At the HSE06 hybrid DFT level, Ge7S2Se2Te3 [#12] shows a unit-cell volume (28 atoms) of 662.6 Å³.
At the GGA-PBEsol level, the Sc-Ir-Sn compound Sc2Ir3Sn2 [#160] shows a unit-cell volume (hexagonal axes, 21 atoms) of 379.7 Å³.
At the GGA-PBE level, the Cu-Al compound CuAl3 [#166] shows a unit-cell volume (hexagonal axes, Z = 3) of 182.3 Å³.
At the GGA-PBEsol level, α-bismuth oxide [#14] shows a unit-cell volume of 324.4 Å³ and a number of formula units Z of 4.
At the GGA-PBE level, yttrium chromite [#62] (remark: not the ground state) shows a unit-cell volume (20 atoms) of 223.2 Å³ and a volume per atom of 11.16 Å³.
According to r2SCAN meta-GGA, HfZrTi2As2 (hafnium zirconium titanium arsenide) [#63] has a unit-cell volume of 419.1 Å³ and a number of formula units Z of 4.
At the MACE-MPA-0 (machine-learned potential) level, the Ru-Co compound RuCo8 [#139] shows a unit-cell volume of 203.5 Å³ and a number of atoms in the cell of 18.
According to MACE-MPA-0+D3(BJ) (machine-learned potential), titanium orthosilicate [#3] has a unit-cell volume of 270.0 Å³ and a number of formula units Z of 3.
According to GGA-PBE, Hf2ZrTiO8 (hafnium zirconium titanium oxide) [#3] has a unit-cell volume of 163.7 Å³ and a number of atoms in the cell of 12.
According to GGA-PBEsol, YSc2In3N6 (yttrium scandium indium nitride) [#44] has a unit-cell volume of 596.7 Å³ and a number of atoms in the cell of 48.
At the rev-vdW-DF2 level, La2PtTe (lanthanum platinum telluride) [#166] shows a unit-cell volume (hexagonal axes, 12 atoms) of 376.3 Å³.
According to PET-OMat-S+D3(BJ) (machine-learned potential), Mg2ZnO3 [P-3m1] has a unit-cell volume (Z = 1) of 57.28 Å³.
At the GGA-PBEsol level, In2AlGaB2Sb6 [#1] shows a unit-cell volume of 315.8 Å³, a number of atoms in the cell of 12 and a volume per atom of 26.32 Å³.
At the r2SCAN meta-GGA level, Ir16SnSi15 (iridium tin silicide) [#8] shows a unit-cell volume (64 atoms) of 923.5 Å³ and a volume per atom of 14.43 Å³.
At the GFN1-xTB (tight binding) level, In2PAs [Pmn21] shows a unit-cell volume (8 atoms) of 218.0 Å³.
According to r2SCAN meta-GGA, Hf5FeSb2 (hafnium iron antimonide) [#140] has a unit-cell volume of 656.0 Å³ and a number of atoms in the cell of 32.
According to SevenNet-l3i5 (machine-learned potential), Cu4AlGa3O8 (copper aluminum gallium oxide) [#12] has a unit-cell volume of 354.0 Å³ and a number of formula units Z of 2.
At the rVV10 level, C4H6Se4 [P21/c] shows a unit-cell volume of 370.2 Å³ and a number of atoms in the cell of 28.
According to GGA-PBEsol, Mg8TaNb3O18 (magnesium tantalum niobium oxide) [#143] has a unit-cell volume of 322.0 Å³ and a number of atoms in the cell of 30.
According to r2SCAN meta-GGA, Pb3SnO6 [R-3] has a unit-cell volume (hexagonal axes, Z = 3) of 432.2 Å³ and a volume per atom of 14.41 Å³.
According to r2SCAN meta-GGA, La3PTe2 [#71] has a unit-cell volume of 384.5 Å³ and a number of formula units Z of 2.
According to r²SCAN+rVV10, Mg2SnSe4 (magnesium tin selenide) [#139] has a unit-cell volume of 325.1 Å³, a number of formula units Z of 2 and a volume per atom of 23.22 Å³.
At the GGA-PBEsol level, Pb3Si2C3 [#42] shows a unit-cell volume (Z = 4) of 612.2 Å³.
According to HSE03, the U-Zr compound U2Zr [#191] has a unit-cell volume (Z = 1) of 61.51 Å³.
According to r²SCAN+rVV10, Rb4BaI6 (rubidium barium iodide) [#167] has a unit-cell volume (hexagonal axes) of 3160 Å³, a number of atoms in the cell of 66 and a volume per atom of 47.88 Å³.
According to HSE06 hybrid DFT, Pb5ZnSe3Te3 [#156] has a unit-cell volume of 368.0 Å³ and a number of formula units Z of 1.
According to r2SCAN meta-GGA, SrTe3 [Im-3m] has a unit-cell volume of 285.1 Å³ and a number of atoms in the cell of 8.
According to PBE+U, Cs2Cr4O9 [P42/m] has a unit-cell volume (30 atoms) of 525.6 Å³ and a volume per atom of 17.52 Å³.
At the HSE06 hybrid DFT level, HfGa2 [Cmcm] shows a unit-cell volume (Z = 4) of 215.6 Å³.
According to optPBE-vdW, Sb2Te5 [#43] (remark: doubtful: it relaxed to a cell whose proportions differ from the given one's by over 8%) has a unit-cell volume of 2332 Å³ and a number of formula units Z of 8.
According to r2SCAN meta-GGA, the W-Rh compound WRh3 [#194] has a unit-cell volume of 112.3 Å³ and a number of atoms in the cell of 8.
At the r²SCAN+D4 level, (POCl3)2(Cl2) [#2] shows a unit-cell volume of 314.5 Å³ and a number of atoms in the cell of 12.